[rVV10] MoO6Te (P21/m, #11): cell volume (Z = 2) = 204.4 Å³